DFT results

IrLa₈Pd₂Ru (P2/m) was studied in r2SCAN, where its mean Bader basin volume (La) equals 29.8 Å³, its mean Bader basin volume (Ru) equals 35.3 Å³, its mean Bader basin volume (Ir) equals 38.2 Å³ and its mean Bader basin volume (Pd) equals 38.9 Å³.
Within r2SCAN+U, Cu₃EuMn₄O₁₂ (Im-3) is found to have a mean Bader basin volume (Eu) of 13.3 Å³, a mean Bader basin volume (Cu) of 9.3 Å³, a mean Bader basin volume (Mn) of 6.7 Å³ and a mean Bader basin volume (O) of 10.3 Å³.
Within r2SCAN, BaGeN (C2/m) is found to have a mean Bader basin volume (Ba) of 26.7 Å³, a mean Bader basin volume (Ge) of 28.0 Å³ and a mean Bader basin volume (N) of 15.2 Å³.
Within r2SCAN, Ba₆Ga₃O (P2₁) is found to have a mean Bader basin volume (Ba) of 36.4 Å³, a mean Bader basin volume (Ga) of 51.3 Å³ and a mean Bader basin volume (O) of 18.8 Å³.
Within r2SCAN, LiO₈RhS₂ (C2/m) is found to have a mean Bader basin volume (Li) of 3.3 Å³, a mean Bader basin volume (Rh) of 11.7 Å³, a mean Bader basin volume (S) of 3.6 Å³ and a mean Bader basin volume (O) of 13.8 Å³.
AlFe₂Zr (Fm-3m) was studied in r2SCAN, where its mean Bader basin volume (Fe) equals 17.1 Å³, its mean Bader basin volume (Zr) equals 13.8 Å³ and its mean Bader basin volume (Al) equals 11.2 Å³.
C₃H₅NS₂ (P-1) was studied in r2SCAN+rVV10, where its mean Bader basin volume (C) equals 8.5 Å³, its mean Bader basin volume (H) equals 5.5 Å³, its mean Bader basin volume (N) equals 13.2 Å³ and its mean Bader basin volume (S) equals 26.5 Å³.
AgCl₆RuTl₂ (C2/m) was studied in r2SCAN+rVV10, where its mean Bader basin volume (Tl) equals 30.4 Å³, its mean Bader basin volume (Ag) equals 18.8 Å³, its mean Bader basin volume (Ru) equals 13.2 Å³ and its mean Bader basin volume (Cl) equals 25.8 Å³.
Ac₂MgO₆V (R-3) was studied in r2SCAN+U, where its mean Bader basin volume (Mg) equals 4.3 Å³, its mean Bader basin volume (Ac) equals 19.8 Å³, its mean Bader basin volume (V) equals 6.6 Å³ and its mean Bader basin volume (O) equals 12.3 Å³.
Within r2SCAN, Co₂RhSe₆ (C2/m) is found to have a mean Bader basin volume (Co) of 10.5 Å³, a mean Bader basin volume (Rh) of 15.3 Å³ and a mean Bader basin volume (Se) of 20.9 Å³.
AtBr₂Pb (C2/m) was studied in r2SCAN+rVV10, where its mean Bader basin volume (Pb) equals 25.1 Å³, its mean Bader basin volume (At) equals 49.6 Å³ and its mean Bader basin volume (Br) equals 38.2 Å³.
Within r2SCAN+U, CuF₄Pb (I4/mcm) is found to have a mean Bader basin volume (Pb) of 19.9 Å³, a mean Bader basin volume (Cu) of 11.0 Å³ and a mean Bader basin volume (F) of 14.2 Å³.
Cu₂HfSTe₂ (C2/m) was studied in r2SCAN, where its mean Bader basin volume (Cu) equals 14.4 Å³, its mean Bader basin volume (Hf) equals 14.2 Å³, its mean Bader basin volume (Te) equals 36.3 Å³ and its mean Bader basin volume (S) equals 26.9 Å³.
Within r2SCAN+U+rVV10, Cl₁₃Mo₆Na (P-1) is found to have a mean Bader basin volume (Na) of 9.6 Å³, a mean Bader basin volume (Mo) of 13.1 Å³ and a mean Bader basin volume (Cl) of 29.0 Å³.
ClCsI₂Li₂ (Cmcm) was studied in r2SCAN+rVV10, where its mean Bader basin volume (Cs) equals 41.6 Å³, its mean Bader basin volume (Li) equals 3.8 Å³, its mean Bader basin volume (I) equals 57.2 Å³ and its mean Bader basin volume (Cl) equals 38.9 Å³.
hafnium pentatelluride (Cmcm) was studied in r2SCAN+rVV10, where its mean Bader basin volume (Hf) equals 14.4 Å³ and its mean Bader basin volume (Te) equals 36.9 Å³.
YIr6Ge4 (P-6m2) was studied in r2SCAN, where its mean Bader basin volume (Y) equals 14.3 Å³, its mean Bader basin volume (Ir) equals 18.3 Å³ and its mean Bader basin volume (Ge) equals 12.1 Å³.
Ba₂O₆SnTi (Fm-3m) was studied in r2SCAN, where its mean Bader basin volume (Ba) equals 20.9 Å³, its mean Bader basin volume (Ti) equals 6.9 Å³, its mean Bader basin volume (Sn) equals 9.7 Å³ and its mean Bader basin volume (O) equals 12.6 Å³.
Cr₄HfTi (F-43m) was studied in r2SCAN, where its mean Bader basin volume (Hf) equals 14.0 Å³, its mean Bader basin volume (Ti) equals 10.6 Å³ and its mean Bader basin volume (Cr) equals 14.8 Å³.
Ti2W2Rh (I4/mmm) was studied in r2SCAN, where its mean Bader basin volume (Ti) equals 9.7 Å³, its mean Bader basin volume (W) equals 18.4 Å³ and its mean Bader basin volume (Rh) equals 20.7 Å³.
Al₃InPd₄ (R-3m) was studied in r2SCAN, where its mean Bader basin volume (Pd) equals 20.9 Å³, its mean Bader basin volume (In) equals 15.7 Å³ and its mean Bader basin volume (Al) equals 7.1 Å³.
CuGe₄Pd₂ (R-3m) was studied in r2SCAN, where its mean Bader basin volume (Pd) equals 18.1 Å³, its mean Bader basin volume (Cu) equals 13.0 Å³ and its mean Bader basin volume (Ge) equals 17.4 Å³.
C₁₈H₁₈FNO (P-1) was studied in r2SCAN+rVV10, where its mean Bader basin volume (C) equals 9.5 Å³, its mean Bader basin volume (H) equals 6.4 Å³, its mean Bader basin volume (O) equals 13.4 Å³, its mean Bader basin volume (N) equals 12.6 Å³ and its mean Bader basin volume (F) equals 16.7 Å³.
LaPdPt₂ (P4/mmm) was studied in r2SCAN, where its mean Bader basin volume (La) equals 17.2 Å³, its mean Bader basin volume (Pd) equals 17.1 Å³ and its mean Bader basin volume (Pt) equals 20.1 Å³.
perovskite holmium scandate was studied in r2SCAN, where its mean Bader basin volume (Ho) equals 13.1 Å³, its mean Bader basin volume (Sc) equals 8.1 Å³ and its mean Bader basin volume (O) equals 13.1 Å³.
H₄Se₄Tl₃ (P-1) was studied in r2SCAN+rVV10, where its mean Bader basin volume (Tl) equals 30.9 Å³, its mean Bader basin volume (H) equals 6.8 Å³ and its mean Bader basin volume (Se) equals 32.9 Å³.
KBa2O (Cmme) was studied in r2SCAN+rVV10, where its mean Bader basin volume (K) equals 58.9 Å³, its mean Bader basin volume (Ba) equals 69.8 Å³ and its mean Bader basin volume (O) equals 20.2 Å³.
Within r2SCAN, CaMgGa4 (Immm) is found to have a mean Bader basin volume (Ca) of 14.2 Å³, a mean Bader basin volume (Mg) of 6.9 Å³ and a mean Bader basin volume (Ga) of 24.5 Å³.
LaPt₅Si₃ (Cmcm) was studied in r2SCAN, where its mean Bader basin volume (La) equals 21.7 Å³, its mean Bader basin volume (Pt) equals 20.8 Å³ and its mean Bader basin volume (Si) equals 10.2 Å³.
Mo₉Ta₂ (C2/m) was studied in r2SCAN, where its mean Bader basin volume (Ta) equals 15.1 Å³ and its mean Bader basin volume (Mo) equals 16.2 Å³.
CrF₆Fe (R-3) was studied in r2SCAN+U, where its mean Bader basin volume (Fe) equals 7.2 Å³, its mean Bader basin volume (Cr) equals 7.4 Å³ and its mean Bader basin volume (F) equals 13.6 Å³.
Within r2SCAN, Al₂NiS₄ (P4₁22) is found to have a mean Bader basin volume (Ni) of 10.2 Å³, a mean Bader basin volume (Al) of 5.0 Å³ and a mean Bader basin volume (S) of 25.5 Å³.